r²SCAN+rVV10 predicts that BiKP2S7 (P21/c) has a bulk modulus B of 25 GPa.
r²SCAN+U predicts that Ni2Fe3SbP6O24 (R3) has a main component Vzz of the EFG tensor at Sb of -0.07 ×10²¹ V/m², an EFG asymmetry parameter η at the Sb site of 0.00, a Sb NQCC (absolute value) of 0.916 MHz and a max. NQR freq. (Sb) of 0.275 MHz.